Computed values

crystal	symmetry	functional	conventional cell volume (Z = 2) [Å³]
tetragonal BiSnMg8Ba4As6	#121	PET-OMat-S (machine-learned potential)	1084